Calculated properties

1. orthorhombic Hg3CdS4 (space group Pmn21, orthorhombic), indium atom occupying a cadmium lattice site, growth conditions giving the lowest defect formation energy: r2SCAN+rVV10 with HSE06 band edges defect formation energy ΔHD,q (q = +1, EF = EV) -0.95 eV, defect formation energy ΔHD,q (q = 0, EF = EV) -0.07 eV